Simulation summary

Al₄NPAs₂ (P4̄2m) by HSE06 → elastic constant C33 151.6 GPa, elastic constant C44 71.28 GPa, Poisson's ratio (Hill average) 0.260, Vickers hardness (empirical estimate) 8.588 GPa, longitudinal speed of sound in a polycrystal 7.167 km/s, transverse speed of sound in a polycrystal 4.079 km/s
braunite (Mn₇SiO₁₂) by LDA → elastic constant C33 306 GPa, elastic constant C44 88.4 GPa, elastic constant C66 62.6 GPa